DFT (r2SCAN) run on Sn3Ga8Ba3 [C2/m, monoclinic] finished: worst-axis ρ0λ = 29.5 ×10⁻¹⁶ Ω m²
DFT (r2SCAN) run on PuHSe [P-6m2, hexagonal] finished: imaginary dielectric function ε2 (interband only) at 3 eV = 3.4, imaginary dielectric function ε2 (interband only) at 5 eV = 12